We ran GGA-PBE on Sc₂GaAlO₆ [R3, rhombohedral] and found that its cell volume (hexagonal axes) is 638.0 Å³ and its number of atoms in the cell is 60.

When C15 ZrV2 [Fd-3m] is calculated with PET-OMat-S (machine-learned potential), the cell volume (Z = 8) is 396.8 Å³.

When Hg2SSe [Cm] is calculated with optB88-vdW, the cell volume is 459.5 Å³ and the number of atoms in the cell is 16.

We ran GGA-PBEsol on HfTiNi8 [P4/m] and found that its cell volume is 116.6 Å³ and its number of formula units Z is 1.

When WPtAg [P4/nmm, tetragonal] is calculated with EAM (force field), the cell volume is 98.14 Å³ and the number of formula units Z is 2.

When NiFeO(AsO4) [C2/m] is calculated with r2SCAN+U, the cell volume is 406.1 Å³, the number of atoms in the cell is 32 and the volume per atom is 12.69 Å³.

When Cu4Al3 [C2/m] is calculated with EAM (force field), the cell volume is 179.4 Å³ and the number of atoms in the cell is 14.

When HfSi3C4 [P3m1] is calculated with MACE-MPA-0 (machine-learned potential), the cell volume is 95.98 Å³, the number of atoms in the cell is 8 and the volume per atom is 12.00 Å³.

We ran r²SCAN on Mg₂AuAl₃ [R3̄m, rhombohedral] and found that its cell volume (hexagonal axes) is 322.2 Å³ and its number of formula units Z is 3.

When Bi3V3N8 [Pm] is calculated with GGA-PBE, the cell volume is 234.9 Å³, the number of formula units Z is 1 and the volume per atom is 16.78 Å³.

We ran r2SCAN+rVV10 on Ba₃Au₄Sb₄ [C2/m, monoclinic] and found that its cell volume (22 atoms) is 636.0 Å³.

When BaPdNiAl [R3m, rhombohedral] is calculated with BEEF-vdW, the cell volume (hexagonal axes) is 278.1 Å³ and the number of formula units Z is 3.

We ran PET-OMAD-S (machine-learned potential) on Pt₄Si₃Ge [Pm, monoclinic] and found that its cell volume is 121.5 Å³ and its number of formula units Z is 1.

When Ti₉Zn₃Ga₂C₄ [P6̄m2, hexagonal] is calculated with r²SCAN, the cell volume is 252.5 Å³ and the number of atoms in the cell is 18.

We ran MEAM (force field) on CoPd3 [P63/mmc] and found that its cell volume (8 atoms) is 109.0 Å³.

We ran optB88-vdW on rock salt NaBr and found that its cell volume is 210.1 Å³, its number of formula units Z is 4 and its volume per atom is 26.26 Å³.

We ran r²SCAN on Y3Ge [P21/m] and found that its cell volume is 220.6 Å³ and its number of atoms in the cell is 8.

We ran r²SCAN on CaAs₃ [P1̄, triclinic] and found that its cell volume (Z = 2) is 187.2 Å³.

We ran GGA-PBEsol on KFeO₂ [Fd3̄m, cubic] (remark: not the ground state) and found that its cell volume (32 atoms) is 570.3 Å³.

When Sr5As2P6 [C2/m] is calculated with r2SCAN+rVV10, the cell volume (26 atoms) is 680.7 Å³.

When GaN is calculated with PET-OMAD-S (machine-learned potential), the cell volume (Z = 2) is 45.53 Å³.

We ran PET-MAD-S 1.6 (machine-learned potential) on Mo₂Ru [P3̄m1, trigonal] and found that its cell volume is 89.88 Å³ and its number of formula units Z is 2.

When Cd2Be4Se3Te3 [P3m1] is calculated with HSE, the cell volume is 281.6 Å³, the number of formula units Z is 1 and the volume per atom is 23.46 Å³.

When PdAuIn₂ [P4/mmm, tetragonal] is calculated with PET-OMat-S (machine-learned potential), the cell volume is 77.95 Å³, the number of formula units Z is 1 and the volume per atom is 19.49 Å³.

We ran r2SCAN+D3(BJ) on La₄Pt₄IBr₃ [Cm, monoclinic] and found that its cell volume (24 atoms) is 726.2 Å³ and its volume per atom is 30.26 Å³.

When chalcopyrite CuAlSe₂ is calculated with HSE, the cell volume (16 atoms) is 350.9 Å³.

We ran r²SCAN on KPbHF₆ [P1, triclinic] and found that its cell volume (9 atoms) is 136.7 Å³ and its volume per atom is 15.19 Å³.

When Al₄As₂PSb [Cm, monoclinic] is calculated with GFN1-xTB (tight binding), the cell volume is 357.1 Å³, the number of atoms in the cell is 16 and the volume per atom is 22.32 Å³.

We ran r2SCAN+rVV10 on Bi₂NiSiS₆ [P2₁/c, monoclinic] and found that its cell volume (Z = 4) is 928.0 Å³.

When CaRhSi₅ [P4/mmm, tetragonal] is calculated with r²SCAN, the cell volume is 117.0 Å³, the number of formula units Z is 1 and the volume per atom is 16.71 Å³.

We ran r²SCAN on Hf4WSi5 [R-3m] and found that its cell volume (hexagonal axes) is 549.4 Å³ and its number of atoms in the cell is 30.

When CaPt3Al2 [P6/mmm] is calculated with r2SCAN+rVV10, the cell volume is 104.8 Å³ and the number of formula units Z is 1.